Calculated properties

When CrMn$_{2}$SbS$_{6}$ in C2/c is calculated with r²SCAN+rVV10 (remark: the magnetic order is undecided), the site magnetic moment (max.) is 4.09 μ_B and the absolute DOS spin polarization at E$_{F}$ is 67 %.